Simulation summary

We ran PET-OMat-S (machine-learned potential) on Au₈CuSn₂ (#12) and found that its unit cell volume (Z = 2) is 423.7 Å³.

We ran r²SCAN on Ga₂SSe₂ (#9) and found that its volume of the conventional unit cell is 487.4 Å³, its number of atoms in the cell is 20 and its volume per atom is 24.37 Å³.

When Ba₂SiSe₄ (#62) is calculated with r2SCAN+rVV10, the conventional cell volume (28 atoms) is 826.8 Å³.

We ran r²SCAN on VAuGa (#11) and found that its cell volume V is 94.08 Å³ and its number of atoms in the cell is 6.

When ZrCoZnIn (#216) is calculated with r²SCAN, the unit cell volume (Z = 4) is 264.0 Å³ and the volume per atom is 16.50 Å³.

When PbMgSn₂S₄ (#65) is calculated with HSE06, the unit-cell volume is 370.7 Å³ and the number of atoms in the cell is 16.

We ran PBE on cubic LuH₂ and found that its unit cell volume is 126.4 Å³ and its number of atoms in the cell is 12.

We ran r²SCAN on SrCaNd₂Co₄ (#156) and found that its unit cell volume is 207.2 Å³, its number of formula units Z is 1 and its volume per atom is 25.90 Å³.

When WSeTe (#186) is calculated with rev-vdW-DF2, the volume of the conventional unit cell (Z = 2) is 141.5 Å³.

We ran r²SCAN on LaIn₂BiTe₄ (#10) and found that its unit cell volume is 287.0 Å³ and its number of atoms in the cell is 8.

We ran r²SCAN on ZrTiNbN₃ (#44) and found that its volume of the conventional unit cell is 129.6 Å³ and its number of atoms in the cell is 12.

When CoAlO3 (R32) is calculated with r2SCAN+U, the unit cell volume (hexagonal axes) is 255.0 Å³ and the number of formula units Z is 6.

We ran r2SCAN+D3(BJ) on NbOI₂ (#12) and found that its unit cell volume is 433.6 Å³ and its number of formula units Z is 4.

We ran r2SCAN+rVV10 on Ce₂InO₂ (#139) and found that its unit-cell volume (Z = 2) is 214.6 Å³.

We ran GFN1-xTB (tight binding) on TiNbSe₄ (#10) (remark: doubtful: it relaxed to a cell whose proportions differ from the given one's by over 8%) and found that its unit cell volume is 105.4 Å³ and its number of formula units Z is 1.

When VAuZn (Cmcm) is calculated with r²SCAN, the unit cell volume is 181.2 Å³, the number of formula units Z is 4 and the volume per atom is 15.10 Å³.

When BaCaPuO6 (P-31c) is calculated with r²SCAN, the conventional cell volume is 315.4 Å³ and the number of atoms in the cell is 18.

When CsCrF₄ (#189) is calculated with r2SCAN+U, the unit cell volume is 310.7 Å³ and the number of formula units Z is 3.

When Rb3YP2 (Ibam) is calculated with r²SCAN, the unit cell volume is 907.0 Å³, the number of atoms in the cell is 24 and the volume per atom is 37.79 Å³.

We ran r²SCAN on kotulskite (PdTe) (#194) and found that its unit cell volume (Z = 2) is 87.04 Å³.

We ran MACE-MPA-0 (machine-learned potential) on Ni7Au2 (P-31m) and found that its cell volume (9 atoms) is 114.1 Å³ and its volume per atom is 12.67 Å³.

We ran r2SCAN+rVV10 on Tl₆TaCl₁₂ (#148) and found that its cell volume (hexagonal axes) is 1737 Å³ and its number of atoms in the cell is 57.

We ran AM05 on alpha-quartz GeO2 (P3121) and found that its unit cell volume is 126.2 Å³ and its number of formula units Z is 3.

When Th5B2C2 (P2/m) is calculated with r²SCAN, the volume of the conventional unit cell (9 atoms) is 189.9 Å³ and the volume per atom is 21.10 Å³.